DFT results

Calculations on Ba2EuO6Sb (space group Fm-3m) with DFT-r2SCAN (remark: has imaginary modes) yield a maximum imaginary frequency in the phonon spectrum (given as negative) of -75 cm-1 and a maximum phonon wavenumber of 747 cm-1.